First-principles data

| Compound | Symmetry | Functional | Remark | Result |
|---|---|---|---|---|
| Mo8Sn | I4/mmm | PET-OMat-S (machine-learned potential) | - | volume of the conventional unit cell (Z = 2) 296.3 Å³ |
| Pb2TiSe2S2 | Fmm2 | PET-OMat-S (machine-learned potential) | - | volume of the conventional unit cell (28 atoms) 878.7 Å³ |
| trigonal selenium | - | PBE+D3 | doubtful: it relaxed to a cell whose proportions differ from the given one's by over 8% | volume of the conventional unit cell 76.96 Å³; number of atoms in the cell 3; volume per atom 25.65 Å³ |
| AlAs3Ga2In3Sb3 | P31m | PBEsol | - | volume of the conventional unit cell (12 atoms) 341.9 Å³; volume per atom 28.49 Å³ |
| AgAl | R-3m | LDA | - | volume of the conventional unit cell (hexagonal axes, 6 atoms) 94.27 Å³ |
| Hg2Mg | I4/mmm | PBE | - | volume of the conventional unit cell (Z = 2) 136.6 Å³ |
| CNZr3 | R-3 | LDA | - | volume of the conventional unit cell (hexagonal axes) 428.9 Å³; number of formula units Z 6 |
| lithium antimonate | R3c | r²SCAN | - | volume of the conventional unit cell (hexagonal axes, Z = 6) 306.9 Å³ |
| palladium(II) selenide | P42/mmc | PBEsol | - | volume of the conventional unit cell 85.59 Å³; number of formula units Z 2 |
| LaWB4 | Pbam | PBEsol | - | volume of the conventional unit cell (24 atoms) 271.4 Å³ |
| CuGa3Ni4 | Im-3m | r²SCAN | - | volume of the conventional unit cell 185.8 Å³; number of formula units Z 2 |
| BaHg2O4Sr | C2/m | r²SCAN+rVV10 | - | volume of the conventional unit cell 345.0 Å³; number of atoms in the cell 16; volume per atom 21.56 Å³ |
| COsV2 | P63/mmc | r²SCAN | - | volume of the conventional unit cell 90.88 Å³; number of formula units Z 2 |
| Cu5Rh | R32 | r²SCAN+rVV10 | - | volume of the conventional unit cell (hexagonal axes) 212.7 Å³; number of atoms in the cell 18; volume per atom 11.82 Å³ |
| O8Ti3W | Immm | r²SCAN | - | volume of the conventional unit cell 256.4 Å³; number of formula units Z 2 |
| AlAs2Sc | R3m | PBE | - | volume of the conventional unit cell (hexagonal axes, 12 atoms) 313.2 Å³; volume per atom 26.10 Å³ |
| vysotskite (PdS) | P42/m | PET-OMat-S (machine-learned potential) | - | volume of the conventional unit cell 282.8 Å³; number of formula units Z 8 |
| Pd2PtAl | P4/mmm | EAM (force field) | - | volume of the conventional unit cell 59.58 Å³; number of atoms in the cell 4 |
| dinickel germanide | P63/mmc | PET-OMat-S (machine-learned potential) | - | volume of the conventional unit cell (6 atoms) 71.08 Å³ |
| C5Si4Sn | R3m | PET-MAD-S 1.6 (machine-learned potential) | - | volume of the conventional unit cell (hexagonal axes) 344.5 Å³; number of formula units Z 3 |
| Ce2NiO6Zr | Fm-3m | SevenNet-0 (machine-learned potential) | - | volume of the conventional unit cell 531.0 Å³; number of formula units Z 4; volume per atom 13.27 Å³ |
| Zr2RuPd2Pb2 | I4/mmm | r²SCAN | - | volume of the conventional unit cell 292.3 Å³; number of formula units Z 2 |
| titanium orthosilicate | Pmc21 | PBEsol | - | volume of the conventional unit cell (12 atoms) 224.8 Å³ |
| Cu2Ni | Fm-3m | PBEsol | - | volume of the conventional unit cell 155.9 Å³; number of atoms in the cell 12; volume per atom 12.99 Å³ |